Simulation summary

## Nd7Cu8O16 (I4/mmm, #139)
DFT-r2SCAN results
cell volume (62 atoms): 815.9 Å³

## dicopper oxide (Cu2O) (Imma, #74)
DFT-r2SCAN results
cell volume: 156.5 Å³
number of atoms in the cell: 12

## CsAgTe (Pmma, #51)
r2SCAN+rVV10 results
cell volume (6 atoms): 237.2 Å³

## CoNiCu2 (I-4m2, #119)
SevenNet-0 (machine-learned potential) results
cell volume: 91.08 Å³
number of formula units Z: 2
volume per atom: 11.39 Å³

## HfZr2N3 (Immm, #71)
DFT-r2SCAN results
cell volume (12 atoms): 142.5 Å³

## Au6InSn (Cmmm)
PET-OMat-S (machine-learned potential) results
cell volume (Z = 2): 317.1 Å³

## Hg6STe5 (Cm)
PET-OMat-S (machine-learned potential) results
cell volume: 844.3 Å³
number of atoms in the cell: 24

## NaNi2O4 (P2/m, #10)
r2SCAN+U results
cell volume (7 atoms): 76.09 Å³

## α-elemental tin (Fd-3m, #227)
WC results
cell volume (8 atoms): 284.0 Å³
volume per atom: 35.50 Å³

## Zr2S (Cmcm, #63)
HSEsol results
cell volume: 236.5 Å³
number of formula units Z: 4

## BC8 germanium
Tersoff (force field) results
cell volume (16 atoms): 335.7 Å³

## Ca4Ga2N (I41/amd)
DFT-r2SCAN results
cell volume: 643.2 Å³
number of atoms in the cell: 28

## NiPd5Fe2 (I4/mmm)
EAM (force field) results
cell volume: 219.0 Å³
number of formula units Z: 2

## Mg2Pd3Sn3 (P6_3/mcm, #193)
DFT-r2SCAN results
cell volume: 314.2 Å³
number of atoms in the cell: 16
volume per atom: 19.64 Å³

## Ca4SbAs (P4/mmm, #123)
DFT-PBEsol results
cell volume: 180.0 Å³
number of atoms in the cell: 6

## Al2NP (R-3m)
DFT-PBEsol results
cell volume (hexagonal axes, 12 atoms): 141.7 Å³
volume per atom: 11.81 Å³

## Hf2NbMn (P4/mmm, #123)
DFT-r2SCAN results
cell volume: 76.48 Å³
number of formula units Z: 1

## Pb3S2Se (Immm, #71)
DFT-PBEsol results
cell volume (12 atoms): 319.2 Å³

## WInO4 (P2_1/c, #14)
DFT-r2SCAN results
cell volume (12 atoms): 144.8 Å³

## ZrTiSi2 (Pmn2_1, #31)
DFT-PBE results
cell volume: 130.9 Å³
number of atoms in the cell: 8
volume per atom: 16.36 Å³

## Nb5Al (Cmmm)
TM results
cell volume (Z = 2): 209.4 Å³

## monoclinic cobalt diantimonide
DFT-PBEsol results
cell volume: 245.6 Å³
number of atoms in the cell: 12
volume per atom: 20.47 Å³

## PdNiCuSn (Pmmm)
MACE-MPA-0 (machine-learned potential) results
cell volume: 58.19 Å³
number of formula units Z: 1

## chalcopyrite CuBSe2 (I-42d, #122)
DFT-r2SCAN results
cell volume: 270.5 Å³
number of formula units Z: 4
volume per atom: 16.91 Å³

## ScNbGe (P4/nmm, #129)
MACE-MPA-0 (machine-learned potential) results
cell volume: 113.6 Å³
number of atoms in the cell: 6
volume per atom: 18.94 Å³

## barium aluminum tantalate (Ba2AlTaO6) (Fm-3m, #225)
DFT-PBEsol results
cell volume: 500.2 Å³
number of atoms in the cell: 40

## Al3GaAs3Sb (Pm, #6)
DFT-r2SCAN results
cell volume: 194.9 Å³
number of formula units Z: 1

## Ba2MgSb2 (Cmc21)
r2SCAN+rVV10 results
cell volume (Z = 4): 762.0 Å³

## Li3Fe5S8 (I-4)
r2SCAN+rVV10 results
cell volume: 611.8 Å³
number of atoms in the cell: 32

## Cd3Be2Se5 (Imm2, #44)
PET-OMAD-S (machine-learned potential) results
cell volume (Z = 2): 460.2 Å³

## orthorhombic barium dichloride (Pnma, #62)
DFT-PBEsol results
cell volume: 341.3 Å³
number of atoms in the cell: 12

## KB4F13 (P1, #1)
DFT-r2SCAN results
cell volume (18 atoms): 239.4 Å³